DFT results

r²SCAN run on tetragonal Ag2BiGa2 [I4/mmm] finished: elastic constant C11 = 81.2 GPa, elastic constant C12 = 73.3 GPa, elastic constant C13 = 56.4 GPa, elastic constant C33 = 99.9 GPa, elastic constant C44 = 26.0 GPa, elastic constant C66 = 13.4 GPa
GGA-PBEsol run on orthorhombic Si2TiZr [Amm2] finished: intrinsic resistivity at 300 K = 14.4 μΩ-cm
HSE run on rhombohedral LaNd3O6 [R-3] (remark: 4f levels left out) finished: calculated E_g = 5.02 eV
SevenNet-0 (machine-learned potential) run on tetragonal Ag2CuRu2 [I4/mmm] finished: V/N = 15.3 Å3/atom
r2SCAN+rVV10 run on monoclinic AcCeNa2Se4 [P2/m] finished: actinium electric field gradient (V_zz) = 9.29 ×10²¹ V/m², EFG asymmetry (Ac) = 0.42
PBEsol with spin–orbit coupling run on tetragonal Bi4Sc5Se [I4/mmm] finished: ρ (I ∥ a) at 300 K = 63 μΩ-cm, ρ (I ∥ c) at 300 K = 91 μΩ-cm
PET-OMat-S (machine-learned potential) run on tetragonal Cr5S4 [I4/m] (remark: not the ground state) finished: E_form = -0.44 eV/atom
PET-MAD-S 1.6 (machine-learned potential) run on monoclinic Mg4O5Zn [C2/m] finished: wavenumber of the lowest-lying optical phonon at the Brillouin zone centre (negative if imaginary) = 155.7 cm⁻¹, mean phonon thermal conductivity κ_ph at a temperature of 300 K = 13.93 W/m·K, mean phonon thermal conductivity κ_ph at 300 K, excluding phonon-isotope scattering = 14.52 W/m·K
r²SCAN run on rhombohedral F6NpRb [R-3] finished: E_hull = 0.0 meV per atom, E_coh per atom = 4.84 eV/atom, crystal density = 5.27 g/cm³, spin-orbit-corrected formation energy per atom = -3.565 eV/atom
HSE run on rhombohedral Cl6Cs2InLi [R-3m] finished: optical dielectric constant = 2.88, index of refraction = 1.70, optical birefringence = 0.006, reflectivity below the band gap = 0.067, electronic contribution to the polarizability = 25.1 Å³ per formula unit
DFT-LDA run on YGe3 [Cmcm] finished: crystal density = 6.54 g/cm³, decomposition energy (negative if stable) = -2 meV per atom, density of states at the Fermi level = 0.30 per eV per atom
r²SCAN run on orthorhombic Cd2Mg2S3Se [Pmm2] finished: V/N = 19.7 Å3/atom
r2SCAN+rVV10 run on Ba6TeS5 [C2/m], at 600 K finished: median mean free path (MFP) of heat-conducting phonons = 30 nm, median heat-carrier speed = 1.9 km s⁻¹, median relaxation time of heat-carrying phonons = 14 ps
r²SCAN run on monoclinic Ba3Pd4Sn2 [C2/m] finished: per-atom electron population of the occupied Ba(5p) states = 6.0, barycentre of the filled part of the Ba 5p band referenced to the Fermi energy = -13.89 eV, per-atom electron population of the occupied Pd(4d) states = 9.5, barycentre of the filled part of the Pd 4d band referenced to the Fermi energy = -2.77 eV, per-atom electron population of the occupied Sn(5s) states = 1.6, barycentre of the filled part of the Sn 5s band referenced to the Fermi energy = -7.41 eV
r²SCAN run on YScRuIr [F-43m] finished: unscreened Drude plasma frequency ħω_p = 6.25 eV, energy of the lowest plasmon mode = 12.61 eV, plasmonic FOM (−Re ε/Im ε) at 633 nm = 0.40, solar energy absorption of an opaque layer = 41 %, T_vis of a 10 nm film = 41 %, mean imaginary dielectric constant ε₂ due to interband transitions at wavelengths of 800 to 2500 nm = 26
SevenNet-l3i5 (machine-learned potential) run on orthorhombic potassium sodium niobate (KNaNb2O6) [Amm2] finished: E_form = -2.43 eV/atom
GGA-PBEsol run on monoclinic Au4GeK4Sn [C2], using the K4Au4SnPb cell parameters finished: DOS within ~0.2 eV of E_F = 0.275 states/eV per atom
HSE run on Cs3LaCl6 [C2/c] finished: calculated E_g = 6.31 eV
r²SCAN run on orthorhombic BaNiSi3 [Cmcm] finished: unscreened Drude plasma frequency ħω_p = 4.17 eV, minimum unscreened plasma energy over polarizations = 2.86 eV, energy of the lowest plasmon mode = 13.75 eV, plasmonic FOM (−Re ε/Im ε) at 633 nm = 0.02, solar energy absorption of an opaque layer = 43 %, T_vis of a 10 nm film = 28 %
r²SCAN run on Ta15V2In2 [P4/mmm] finished: calculated E_g = 0.00 eV
r²SCAN run on tetragonal CaGeLi2Se4 [I-42m] finished: E_form = -1.24 eV/atom
r2SCAN+U run on orthorhombic CsF2FeHO4P [C222_1] finished: phosphorus electric field gradient (V_zz) = 1.76 ×10²¹ V/m², EFG asymmetry (P) = 0.32
r²SCAN run on Cd2SnS3 [Immm], on the lattice of Pb2SnS3 finished: mean nearest-neighbour distance = 2.864 Å, mean Cd-site bond distance (CN = 6) = 2.927 Å
r2SCAN and r2SCAN+rVV10 run on orthorhombic Se4SnZr [Imm2] (remark: signs depend on the cell's orientation) finished: EO coefficient r51 = 6.90 pm/V, EO coefficient r33 = 3.24 pm/V, EO coefficient r23 = 3.18 pm/V, EO coefficient r13 = 1.56 pm/V, EO coefficient r42 = 0.55 pm/V
r2SCAN+rVV10 run on orthorhombic BrCl2INb [Immm] finished: calculated E_g = 1.22 eV
r²SCAN run on wurtzite beryllium oxide, shear strain of +3.6% between the [0001] and [1-100] directions finished: wavenumber of the lowest-lying optical phonon at the Brillouin zone centre (negative if imaginary) = 337.2 cm⁻¹, mean phonon thermal conductivity κ_ph at a temperature of 300 K = 336.8 W/m·K, in-plane (⊥ c) lattice thermal conductivity at 300 K = 341.6 W/m·K, κ_L along the c axis at 300 K = 327.2 W/m·K, mean phonon thermal conductivity κ_ph at 300 K, excluding phonon-isotope scattering = 344.3 W/m·K [experiment: unstrained BeO (P63mc): thermal conductivity 272 W/(m K) (ceramic, 300 K, 2% porosity); unstrained BeO (beryllia, P63mc): thermal conductivity 260 W/(m K) (298 K); unstrained BeO (bromellite, P63mc): thermal conductivity 370 W/(m K) (in the basal plane)]
r²SCAN run on monoclinic Ag2CdSe4Sn [Pm] finished: maximum phonon frequency at Γ (simulation cell) = 237.0 cm⁻¹
r²SCAN run on Ca2OTe [P4/nmm], at 300 K finished: cutoff frequency for 50% of the phonon heat transport in 100 nm grains = 74 cm⁻¹, cutoff frequency for 90% of the phonon heat transport in 100 nm grains = 271 cm⁻¹
r²SCAN run on hexagonal CHfNTi [P-6m2] finished: V/N = 11.0 Å3/atom
optB88-vdW run on rhombohedral CuF6Hf [R-3] finished: magnetic moment per atom = 0.12 μB per atom
HSE run on melt-quenched amorphous Al2HfO5, indium dopant on an aluminum site (In_Al) (remark: this method missed its lab check; a learned potential made the glass; only 2 of 6 sites gave a value) finished: standard deviation of the site distribution of vertical levels for the +1 to 0 transition, referenced to the valence band top = 0.56 eV, standard deviation of the site distribution of vertical levels for the 0 to +1 transition, referenced to the valence band top = 0.36 eV
r²SCAN run on orthorhombic AlBa2Ni2 [Immm] (remark: doubtful) finished: length of lattice vector c = 9.894 Å